DFT results

zinc-blende SiGe [F-43m], As on Si's site next to a vacancy of Ge, an ordered alloy
functional: HSE
remark: As_Si–v_Ge(-2) can rearrange into a lower defect; shallow levels aren't counted
minimum stable charge: -2 e

β-silicon nitride [P6₃/m], silicon–boron complex (Si_N–B_Si)
functional: HSE
remark: B_Si–Si_N(-2) can rearrange into a lower defect; B_Si–Si_N can rearrange into a lower defect; shallow levels aren't counted
minimum stable charge: -2 e

hexagonal lanthanum oxide, vacancy–germanium complex (Vac_La–Ge_La)
functional: HSE
remark: some electrons of Ge_La–v_La(-6) may be the host's own; Ge_La–v_La(-6) may not be converged; Ge_La–v_La can rearrange into a lower defect; the host may rearrange around Ge_La–v_La(-6); shallow levels aren't counted
minimum stable charge: -6 e

monoclinic hafnium oxide, yttrium–calcium complex (Y_Hf–Ca_Hf)
functional: HSE
remark: shallow levels aren't counted
minimum stable charge: -3 e

bixbyite indium oxide [Ia-3], molybdenum–hafnium complex (Mo_In–Hf_In)
functional: HSE
remark: shallow levels aren't counted
minimum stable charge: 2 e

monoclinic zirconia [P2₁/c], silicon–hafnium complex (Si_Zr–Hf_Zr)
functional: HSE
remark: some electrons of Hf_Zr–Si_Zr(-2) may be the host's own; shallow levels aren't counted
minimum stable charge: -2 e

4H-SiC [P63mc], Si on C's site next to interstitial C
functional: HSE
remark: shallow levels aren't counted
minimum stable charge: 0 e

rutile tin dioxide, vacancy–nitrogen complex (Vac_O–N_O)
functional: HSE
remark: shallow levels aren't counted
minimum stable charge: 1 e

wurtzite aluminum nitride, scandium–carbon complex (Sc_Al–C_N)
functional: HSE
remark: shallow levels aren't counted
minimum stable charge: -1 e